r2SCAN+U gives NaAc<sub>4</sub>Co<sub>3</sub>O<sub>12</sub> (Im-3, No. 204) a field gradient's asymmetry (Ac) of 0.00.
r2SCAN+U predicts that Zn2Fe(PO4)2 (P-1) has a mean electron effective mass of 0.44 electron masses.
r2SCAN+U+rVV10 predicts that RbCoSbCl<sub>6</sub> (P312, No. 149) has a formation energy of -1.27 eV per atom.
DFT-r2SCAN predicts that MgNi<sub>2</sub>Cu (I4/mmm, No. 139) has an interband ε2 (3 eV) of 10 and an interband ε2 (5 eV) of 7.1.
DFT-HSE06 gives K<sub>2</sub>Pu<sub>3</sub>Cl<sub>8</sub> (C2/m, No. 12) a calculated least direct gap of 0.52 eV.
DFT-r2SCAN predicts that Pd<sub>6</sub>AlSe<sub>2</sub> (I4mm, No. 107) has a plasma energy (a) of 3.2 eV and a plasma energy (c) of 2.1 eV.
r2SCAN+rVV10 gives CsTl2AsCl6 (R-3) a calculated least direct gap of 3.78 eV and a calculated band gap with spin-orbit coupling of 3.48 eV.
r2SCAN+rVV10 shifted to the HSE06 gap predicts that C<sub>11</sub>H<sub>15</sub>NO<sub>2</sub> (P2<sub>1</sub>, No. 4) has a refractive index at long wavelengths of 1.69, an electronic permittivity of 2.87, a refractive index at 589 nm of 1.72, a birefringence at long wavelengths of 0.123, a birefringence at 589 nm of 0.134 and a Abbe number of 36.